Compound; Space group; Functional; Volume of the conventional unit cell [Å³]; Number of atoms in the cell
cubic O2Zr; Fm-3m; DFT (PBEsol); 129.1; 12